## amorphous Al$_2$O$_3$–P$_2$O$_5$ (79 mol% Al$_2$O$_3$, 21 mol% P$_2$O$_5$)
r2SCAN+rVV10 results
remark: a learned potential made the glass
vibrational entropy at 300 K: 1.64 k_B per atom
zero-point energy: 96.4 meV/atom

## amorphous (HfO$_2$)$_{0.667}$(Ta$_2$O$_5$)$_{0.17}$(ZrO$_2$)$_{0.164}$
r2SCAN+rVV10 results
remark: a learned potential made the glass
vibrational entropy at 300 K: 2.43 k_B per atom
zero-point energy: 69.2 meV/atom